First-principles data

| crystal | space group | method | near-Fermi-level density of states (DOS, window half-width ≈ 0.2 eV) [states/eV per atom] |
|---|---|---|---|
| Sc₃NiGa₂Al₃ | P-62m | HSE12s+SOC | 0.233 |